Computed values

[PET-OMat-S (machine-learned potential)] CsRbCl2 (space group #123): cell volume = 165.1 Å³, number of formula units Z = 1, volume per atom = 41.29 Å³
[PET-OMAD-S (machine-learned potential)] delta-WN (space group P-6m2): conventional cell volume (Z = 1) = 20.21 Å³, volume per atom = 10.11 Å³
[PET-MAD-S 1.6 (machine-learned potential)] In6Bi3Te2Se (space group C2/m): unit-cell volume (Z = 2) = 707.2 Å³
[r²SCAN+rVV10] K2TlAgCl6 (space group #14): unit cell volume = 529.8 Å³, number of formula units Z = 2, volume per atom = 26.49 Å³
[PET-MAD-S 1.6 (machine-learned potential)] C2SiN4 (space group #122): conventional cell volume (Z = 4) = 194.0 Å³
[LAK] elemental silver: unit cell volume (4 atoms) = 77.49 Å³, volume per atom = 19.37 Å³
[HSE06] Pb3MgPtTe5 (space group #160): conventional cell volume (hexagonal axes, Z = 3) = 889.7 Å³
[PBEsol] Ca2Ni3As (space group R-3m): volume of the unit cell (hexagonal axes) = 278.5 Å³, number of atoms in the cell = 18
[r2SCAN] VCrC (space group #18): unit cell volume = 122.9 Å³, number of atoms in the cell = 12, volume per atom = 10.24 Å³
[r2SCAN] ScInO3 (space group #161): cell volume (hexagonal axes, Z = 6) = 366.9 Å³
[PBEsol] TaPt3 (space group #221): unit-cell volume = 61.72 Å³, number of formula units Z = 1, volume per atom = 15.43 Å³
[PET-OMat-S (machine-learned potential)] Ta2Si3C5 (space group R3m): unit-cell volume (hexagonal axes, 30 atoms) = 359.5 Å³